First-principles data

Ba2S3SeZr (#71) was studied in r²SCAN+rVV10, where its formation energy relative to the convex hull equals 77 meV per atom, its cohesive energy of the solid equals 5.35 eV per atom and its crystal density equals 4.45 g cm⁻³.